First-principles data

With HSE06 with independent particles, we obtain for the zirconium selenide ZrSe2 (P-3m1, no. 164) (wavelength: 1550) an absorption coefficient α at λ = 1550 nm from the HSE06 band structure of 0 per μm and an independent-particle optical dielectric constant from the HSE06 band structure of 10.87.